Ba4Ga4SnSe12 in P-42_1c, tetragonal was studied in DFT-HSE06, where its theoretical minimum direct band gap equals 2.43 eV, its bandgap calculated with spin–orbit coupling (SOC) equals 2.29 eV and its theoretical Eg^dir (with SOC) equals 2.29 eV. Experimentally, it has a band gap of 2.16 eV (tetragonal). Within HSE06+SOC, electrons in AgZnAsO4 in I-4 is found to have a maximum S²σ/τ at 300 K of 2.5 ×10¹⁰ W/(m K² s), a maximum S²σ/τ at 600 K of 7.0 ×10¹⁰ W/(m K² s) and a maximum S²σ/τ at 900 K of 13 ×10¹⁰ W/(m K² s). Ca4Y2GeSe5 in C2/m, monoclinic was studied in DFT-r2SCAN, where its E_form equals -2.0 eV per atom. MgGa5O8 in F-43m was studied in DFT-r2SCAN, where its E_form equals -2.1 eV per atom.